First-principles data

1. hexagonal HoCsTe$_{2}$ (space group #194): r2SCAN+rVV10 unit-cell volume 305.9 Å³, number of formula units Z 2
2. orthorhombic Au$_{5}$V$_{3}$ (space group #38): PBEsol (remark: doubtful) unit-cell volume (Z = 2) 251.7 Å³, volume per atom 15.73 Å³
3. potassium blue bronze (Mo$_{10}$K$_{3}$O$_{30}$): B3LYP unit-cell volume (Z = 2) 1289 Å³
4. KCuMn3S4 (space group Cmme): r2SCAN unit-cell volume (Z = 4) 914.8 Å³, volume per atom 25.41 Å³
5. Cs2TlAsBr6 (space group R-3): r2SCAN+rVV10 unit-cell volume (hexagonal axes) 1100 Å³, number of atoms in the cell 30
6. hexagonal Ti$_{3}$GeC$_{2}$ (space group #194): PBEsol unit-cell volume (Z = 2) 144.0 Å³
7. monoclinic CoLa$_{3}$Sb$_{4}$Te$_{2}$ (space group #11): r2SCAN unit-cell volume (20 atoms) 578.2 Å³
8. monoclinic WHfS$_{2}$Se$_{2}$ (space group #12): r2SCAN+rVV10 unit-cell volume 255.5 Å³, number of atoms in the cell 12
9. orthorhombic PtMo$_{5}$Nb$_{6}$ (space group #71): PBEsol unit-cell volume 390.7 Å³, number of formula units Z 2, volume per atom 16.28 Å³
10. tetragonal Li$_{2}$ZnSiTe$_{4}$ (space group #121): PET-OMat-S (machine-learned potential) unit-cell volume 471.5 Å³, number of formula units Z 2
11. triclinic C$_{10}$H$_{7}$N$_{3}$ (space group #2): HSE06+D3 unit-cell volume (Z = 2) 412.0 Å³
12. trigonal BiPtSb (space group #156): r2SCAN+D4 unit-cell volume (3 atoms) 76.26 Å³